Simulation summary

| Formula | Symmetry | Method | Vibrational free energy (50 K) [meV/atom] | Vibrational free energy (100 K) [meV/atom] | Vibrational free energy (200 K) [meV/atom] | Vibrational free energy (298 K) [meV/atom] | Vibrational free energy (600 K) [meV/atom] | Vibrational free energy (1000 K) [meV/atom] |
|---|---|---|---|---|---|---|---|---|
| MgP | P4_2/mnm | r²SCAN | 47 | 45 | 33 | 12 | -92 | -288 |
| RbBi(SCN)4 | P21212 | r²SCAN | 82 | 78 | 61 | 35 | -77 | -278 |
| BaDy2MnO5 | Pnma | r²SCAN+U | 50 | 48 | 35 | 13 | -92 | -290 |
| iron mononitride | F-43m | r²SCAN | 68 | 67 | 59 | 44 | -38 | -203 |